DFT results

LDA (VWN) predicts that a two-dimensional structure of Sn4Se3S5 (remark: doubtful: it includes the strain energy of another functional's geometry) has a mixing enthalpy ΔH_mix with respect to SnS2 and SnSe2 in the same 2D structure of 5.416 meV atom⁻¹.